Calculated properties

r2SCAN+U gives Ni₂CrTi₃(PO₄)₆ (R3) an electron effective mass of 33.00 mₑ.
r2SCAN with HSE06 band edges gives a silicon vacancy defect in RuSi₄P₄ (P1) (site 1a: 0.84 0.97 0.69) (remark: further charges may be stable) a ZPL energy for hole capture by the -1 charge state of 1.16 eV, a relaxation energy for hole capture in charge state -1 of 0.20 eV, an avg. phonon energy (h⁺ capture at q = -1) of 33 meV, a Huang–Rhys factor S (lower bound, hole capture, q = -1) of 5.9, a classical energy barrier for hole capture by multiphonon emission at charge -1 of 1.18 eV and a PL peak position for radiative hole capture by the -1 charge state of 0.96 eV.